crystal; space group; experiment; functional; remark; incompressibility [GPa]
Mn3Al2Si3O12; Ia-3d, #230; bulk modulus 171.8 GPa (spessartine, isothermal, powder XRD compression); revPBE+D3; D3 may have made this false; 166